{"formula": "Au3Zn", "sg": "P4/mmm, #123", "xc": "GGA-PBEsol", "unit cell volume [Å³]": 64.58, "number of atoms in the cell": 4}
{"formula": "SrCaNH", "sg": "R3m, #160", "xc": "PBEsol+D3(BJ)", "unit cell volume (hexagonal axes) [Å³]": 199.5, "number of atoms in the cell": 12, "volume per atom [Å³]": 16.63}